Computed values

r2SCAN+U+rVV10 run on K2CdNiCl6 in R-3m finished: magnetic moment per formula unit = 0.00 μB
PBEsol run on hexagonal Dy₂O₃ (remark: other calculations of this phase find no net moment) finished: magnetic moment per formula unit = 10.0 μB
r2SCAN run on ScPd₆Si₄ in P6̄m2 finished: magnetic moment per formula unit = 0.00 μB
r2SCAN run on K₂Mn₃O₄ in Fddd finished: magnetic moment per formula unit = 5.00 μB
r2SCAN run on CaY₂O₄ in Pnma finished: magnetic moment per formula unit = 0.00 μB
r2SCAN run on Fe6Ge2N in I4/mmm finished: magnetic moment per formula unit = 0.00 μB
r2SCAN run on Y₂N in P3̄m1 finished: magnetic moment per formula unit = 0.00 μB
r2SCAN+rVV10 run on Er₇Ni₂Te₂ in Imm2 (remark: 4f moments left out; the magnetic order is undecided) finished: magnetic moment per formula unit = 0.37 μB
r2SCAN+U+rVV10 run on KAgMoBr₆ in C2/c finished: magnetic moment per formula unit = 0.00 μB
PBE+U run on TlMnTiO4 in Pnma finished: magnetic moment per formula unit = 0.00 μB
MS2 run on Ca₃LaRh₄ in R3̄m finished: magnetic moment per formula unit = 0.00 μB
PBE run on Hf2TaWTe2 in P4mm finished: magnetic moment per formula unit = 0.00 μB
r2SCAN+rVV10 run on Ba₃AlO₃NH₂ in Cmce finished: magnetic moment per formula unit = 0.00 μB
PBE+U run on RbK₂Cr₈O₁₇ in Cm (remark: another spin order may be lower) finished: magnetic moment per formula unit = 17.00 μB
r2SCAN run on CaZnPH in P6₃mc finished: magnetic moment per formula unit = 0.00 μB
r2SCAN+rVV10 run on NaV₂O₅ in Pmmn (remark: in its own antiferromagnetic order) finished: magnetic moment per formula unit = 0.00 μB
PBE run on KBOS in Cmc2₁ finished: magnetic moment per formula unit = 0.00 μB
r2SCAN run on Ba2Ti2GeO8 in Cmm2 finished: magnetic moment per formula unit = 0.00 μB
r2SCAN run on Na₂ZnSiSe₄ in I4̄2m finished: magnetic moment per formula unit = 0.00 μB
r2SCAN run on YAu2Si2 in I4/mmm finished: magnetic moment per formula unit = 0.00 μB
HISS run on MnFe₂Co in R3̄m (remark: another spin order may be lower) finished: magnetic moment per formula unit = 12.42 μB
AM05+SOC run on BaSrMnVO₆ in F4̄3m (remark: another spin order may be lower) finished: magnetic moment per formula unit = 2.12 μB
r2SCAN run on CoTi₄S₈ in C2/m (remark: the magnetic order is undecided) finished: magnetic moment per formula unit = 1.46 μB
PBEsol run on Mn₄Co₅Cu₃Al₄ in P4̄3m (remark: another spin order may be lower) finished: magnetic moment per formula unit = 16.42 μB
r2SCAN run on Ti₂Te in C2/m finished: magnetic moment per formula unit = 0.00 μB
r2SCAN run on TaWGe in P6̄2m finished: magnetic moment per formula unit = 0.00 μB
r2SCAN+U run on Cs₃FeBr₅ in I4/mcm (remark: the magnetic order is undecided) finished: magnetic moment per formula unit = 4.00 μB
r2SCAN+rVV10 run on NaLiAl₃SbTe₄ in Pm finished: magnetic moment per formula unit = 0.00 μB
r2SCAN run on HfNb₄Mo in Pmma finished: magnetic moment per formula unit = 0.00 μB
WC run on HfTa2Fe3 in P4/mmm finished: magnetic moment per formula unit = 1.92 μB
r2SCAN run on Ca₄Ni₁₃C₄ in Cmmm finished: magnetic moment per formula unit = 0.00 μB
r2SCAN run on Cs₂PtHfTe₄ in P2/m finished: magnetic moment per formula unit = 0.00 μB